Crystal & Space group & Case & Method & Remark & Result \\
\hline
Zr0.25Hf0.75CuSi2 & P4/nmm & random alloy & r2SCAN meta-GGA & - & enthalpy of mixing 0.3 meV/atom; alloy interaction parameter 0.006 eV per shared site; density 7.57 g/cc; volume in excess of the Vegard's law prediction -0.1 % \\
Na$_{3}$GdF$_{7}$ & #1 & - & r²SCAN shifted to the HSE06 gap & - & calculated absorption onset energy minus bandgap 0.00 eV; direct absorption coefficient at 589 nm 0.00 per μm \\
Ca$_{5}$Ge$_{3}$ & #140 & - & r2SCAN meta-GGA & - & plasma frequency ω$_{p}$ 0.78 eV; RMS Fermi velocity 1.90 ×10⁵ m/s; ρλ 188 ×10⁻¹⁶ Ω m²; ω$_{p}$,min 0.77 eV; plasma frequency along the direction where it is highest 0.79 eV; resistivity scaling figure of merit ρλ for the best axis 167 ×10⁻¹⁶ Ω m² \\
CsTlHg$_{2}$F$_{8}$ & #10 & - & r²SCAN shifted to the HSE06 gap & - & direct absorption edge (α = 1 μm⁻¹) 4.27 eV; calculated absorption onset energy minus bandgap 0.70 eV; direct absorption edge (α = 10 μm⁻¹) 5.16 eV; direct absorption coefficient at 589 nm 0.00 per μm; theoretical maximum power conversion efficiency of a 0.5 μm thick solar cell from direct absorption 0.0 % \\
NaCl-type ErP & - & - & r²SCAN + SOC & The undoped crystal's own electrons and holes change the coefficient by 10 μV/K or more up to 10²⁰ per cm³ at 300 K, up to 10²¹ at 600 K and up to 10²¹ at 900 K, and the second set's often at heavier doping and lower temperature too. Those values, of which some even have their sign reversed, hang on the overlap, and on giving electrons and holes the same relaxation time. r2SCAN can close a real gap. In the DFT code and without spin-orbit coupling, HSE06 gives these bands no gap & relaxation-time-normalized electrical conductivity of the undoped crystal at room temperature 81 ×10¹⁸ per Ω m s; relaxation-time-normalized electrical conductivity of the undoped crystal at 600 K 83 ×10¹⁸ per Ω m s; relaxation-time-normalized electrical conductivity of the undoped crystal at 900 K 86 ×10¹⁸ per Ω m s \\
KNaThF$_{6}$ & #147 & at a temperature of 300 K & r2SCAN meta-GGA & - & phonon thermal conductivity (κ$_{ph}$) 1.2 W/(m K); κ$_{L}$ (isotopically pure) 1.2 W/(m K); lattice thermal conductivity κ$_{L}$ for 100 nm grains 1.1 W/(m K); thermal diffusivity α (lattice only) 0.47 mm²/s; isochoric heat capacity per unit volume 2.48 MJ/(m³ K); anharmonic phonon line width in % of frequency (heat-capacity-weighted average) 5.0 \\
Co2Sb2O5 & P-1 & - & r²SCAN+U+rVV10 & - & ΔE$_{f}$ -1.28 eV/atom \\
Na$_{4}$PaU$_{3}$N$_{8}$ & #166 & - & r2SCAN meta-GGA & - & formation energy relative to the convex hull 0.0 meV/atom; cohesive energy per atom 5.40 eV/atom; density 7.84 g/cc; DFT+SOC formation energy -1.349 eV/atom \\
PtAg$_{6}$Au$_{8}$ & #148 & - & r2SCAN meta-GGA & - & calculated E$_{g}$ 0.00 eV \\
Mg$_{3}$CdZn$_{2}$Se$_{6}$ & #8 & - & DFT-LDA & - & calculated largest gap near E$_{F}$ 1.300 eV; calculated energy separation between the highest filled and lowest empty states 1.300 eV \\
CH$_{3}$N$_{3}$O$_{2}$S & #2 & - & rVV10 & doubtful & orientationally averaged effective hole mass (harmonic average) 4.421 mₑ \\
Sc$_{4}$IrPd$_{2}$Zn & #166 & - & r2SCAN meta-GGA & - & 3d-projected local density of states at the Fermi level per eV per scandium atom 0.53; 5d-projected local density of states at the Fermi level per eV per iridium atom 0.22; 4d-projected local density of states at the Fermi level per eV per palladium atom 0.24; 3d-projected local density of states at the Fermi level per eV per zinc atom 0.009 \\
ordered ZnSe$_{0.125}$Te$_{0.875}$ & #25 & under +3.6% shear between [100] and [001] & optB88-vdW+U & doubtful & extinction coefficient at 193 nm 2.451 \\
ZnIn2Se4 & P-42m & - & r²SCAN+rVV10 & - & hole effective mass in the ab plane 0.72 mₑ; c-axis hole mass m$_{h}$,c 0.86 mₑ \\
alpha-quartz GeO$_{2}$ & #152 & aluminum–hydrogen defect pair ($\mathrm{Al_{Ge}}$–$\mathrm{H_{i}}$) & r2SCAN meta-GGA & the host may rearrange around Al_Ge–H_i(-2); at or just beyond a band edge in HSE06 & ε(0/2−) − E$_{v}$ 4.63 eV \\
beta-HgS & F-43m & +3.6% uniaxial strain along [110] & SevenNet-l3i5 (machine-learned potential) & - & total energy per atom referenced to zero strain 4.160 meV/atom; tension-positive uniaxial stress 1.385 GPa \\
MgZr$_{4}$O$_{9}$ & #12 & - & r²SCAN shifted to the HSE06 gap & - & refractive index at 589 nm in a direction 45° from the a axis 2.07; n (λ = 589 nm, E at 44° to c) 2.08; refractive index n$_{b}$ at 589 nm 2.13 \\
AuAlS$_{2}$ & #194 & - & r2SCAN meta-GGA & - & average Au vibrational frequency ω$_{av}$ 74 cm⁻¹; average Al vibrational frequency ω$_{av}$ 293 cm⁻¹; average S vibrational frequency ω$_{av}$ 301 cm⁻¹ \\
La$_{2}$VIr$_{3}$P$_{4}$ & #115 & - & r2SCAN meta-GGA & - & plasma frequency ω$_{p}$ 3.19 eV; RMS Fermi velocity 4.33 ×10⁵ m/s; ρλ 22.0 ×10⁻¹⁶ Ω m²; ω$_{p}$,min 1.61 eV; plasma frequency along the direction where it is highest 3.74 eV; resistivity scaling figure of merit ρλ for the best axis 16.3 ×10⁻¹⁶ Ω m² \\
La$_{2}$Ni$_{4}$P$_{3}$ & #119 & - & r2SCAN meta-GGA & - & bulk modulus B$_{0}$ 134 GPa \\
C$_{10}$H$_{10}$O$_{4}$ & #14 & - & r²SCAN+rVV10 & - & C–H nearest-neighbor distance 1.08 angstrom; C–O nearest-neighbor distance 1.21 angstrom; distance between nearest carbon atoms 1.39 angstrom \\
orthorhombic Li$_{2}$NiO$_{2}$ & - & - & r²SCAN+U & - & EFG tensor eigenvalue V$_{zz}$ for Li -0.24 ×10²¹ V/m²; EFG asymmetry (Li) 0.29; Li quadrupolar coupling magnitude 0.228 MHz; highest ν$_{NQR}$(Li) 0.115 MHz; EFG tensor eigenvalue V$_{zz}$ for Ni -21.7 ×10²¹ V/m²; EFG asymmetry (Ni) 0.04 \\
W3VSi4 & Pmmm & - & PET-OMat-S (machine-learned potential) & - & softest optical mode frequency at q = 0 (negative if unstable) -155.3 cm⁻¹ \\
NaO$_{4}$I & #15 & calcium replacing sodium, on 1 of 4 sublattice sites & WC & doubtful: it includes the strain energy of another functional's geometry & energy of substitution -3.43 eV \\
Hg$_{3}$Se$_{2}$F$_{2}$ & #199 & - & r²SCAN shifted to the HSE06 gap & - & long-wavelength index of refraction 2.46; high-frequency dielectric constant 6.07; n at 589 nm 2.65; direct absorption edge (α = 1 μm⁻¹) 2.86 eV; calculated absorption onset energy minus bandgap 0.23 eV; direct absorption edge (α = 10 μm⁻¹) 3.46 eV \\
AlInP$_{2}$ (001) [P$\bar{4}$m2] [zincblende (100)]/CaTe (100) [Fm$\bar{3}$m] heterojunction & - & - & r²SCAN+rVV10 with HSE06 band edges & - & VBO (AlInP$_{2}$ − CaTe) -0.03 eV; CBO (AlInP$_{2}$ − CaTe) 0.13 eV \\
Co$_{3}$Ru & #187 & Co–Ru antisite pair, charge: 0 & r2SCAN meta-GGA & - & close anti-site pair energy 0.00 eV \\
Ba$_{5}$Re$_{3}$O$_{15}$(NO$_{3}$) & #185 & - & r²SCAN + SOC & - & spin splitting of the valence band 0.00 meV; conduction-band spin splitting 0.00 meV \\
Rb$_{2}$AgPSe$_{4}$ & #2 & - & r²SCAN+rVV10 shifted to the HSE06 gap & - & real part of the refractive index at 589 nm with the electric field 30° off the b axis 2.35; n (λ = 589 nm, E at 49° to c) 2.37; refractive index at 589 nm in a direction 19° from the a axis 2.47 \\
YAu$_{3}$In & #59 & - & r2SCAN meta-GGA & - & mean Bader effective charge Q$_{B}$ of Y 1.84 e; mean Bader effective charge Q$_{B}$ of Au -0.79 e; mean Bader effective charge Q$_{B}$ of In 0.52 e \\
CoPSe & #29 & - & r2SCAN meta-GGA & - & ΔE$_{f}$ -0.46 eV/atom \\
Sr$_{2}$GeSe$_{4}$ & #40 & native strontium interstitial, at the allowed chemical potentials that minimize its formation energy & r²SCAN+rVV10 with HSE06 band edges & further charges may be stable & energy of defect formation with the Fermi level at the gap centre 1.53 eV \\